Nd7VO4Se8 in Pbam by r2SCAN meta-GGA => local magnetic moment on V excluding 4f moments 1.48 μ_B